Within r2SCAN+D3(BJ), C2I4O2Pt2 (space group C2/c, no. 15) (-2.25% biaxial strain in the (001) plane) is found to have a maximum distance from Pt to its first-shell neighbors of 1.845 Å.